First-principles data

formula  space group  method  result
orthorhombic SrZnGa  Imm2, No. 44  PET-OMat-S (machine-learned potential)  unit-cell volume 291.4 Å³; number of atoms in the cell 12
orthorhombic Bi2Se2Te  Immm, No. 71  r²SCAN  cell volume V 346.8 Å³; number of formula units Z 2
CoPtNi2  Cmmm  PET-OMat-S (machine-learned potential)  conventional cell volume 97.83 Å³; number of formula units Z 2; volume per atom 12.23 Å³
hexagonal Fe7Co  P-6m2, No. 187  PBEsol  cell volume (8 atoms) 78.47 Å³
TiP2O7  P21/c  r²SCAN  unit cell volume (40 atoms) 516.0 Å³
rhombohedral ZnHfN2  R-3m, No. 166  PET-OMat-S (machine-learned potential)  unit cell volume (hexagonal axes) 167.8 Å³; number of atoms in the cell 12
Mg4TiN4  P-1  HSE06  volume of the conventional unit cell (18 atoms) 212.6 Å³
monoclinic Mg6PtZn5  P2/m, No. 10  r²SCAN  cell volume 202.7 Å³; number of atoms in the cell 12
tetragonal MgZnS2  P-4m2, No. 115  r²SCANh  unit-cell volume 84.40 Å³; number of atoms in the cell 4
Sr2CoMnO5  P4/mmm  revPBE  unit cell volume 116.9 Å³; number of formula units Z 1
cubic BaF2  Fm-3m, No. 225  B3LYP  volume of the conventional unit cell (Z = 4) 246.0 Å³; volume per atom 20.50 Å³
MnSi2  I4/mcm  CHGNet 0.3.0 (machine-learned potential)  volume of the unit cell 149.0 Å³; number of formula units Z 4
CdZnTeSe  R3m  r²SCAN+rVV10  conventional cell volume (hexagonal axes) 339.0 Å³; number of formula units Z 3
orthorhombic BaI2·H2O  Pnma, No. 62  r²SCAN  unit cell volume (Z = 4) 608.6 Å³; volume per atom 25.36 Å³
In2AsSb  R3m  HSE06  unit cell volume (hexagonal axes) 761.8 Å³; number of atoms in the cell 24; volume per atom 31.74 Å³
monoclinic Mg3WN4  Cm, No. 8  HSE06  unit cell volume (Z = 14) 1443 Å³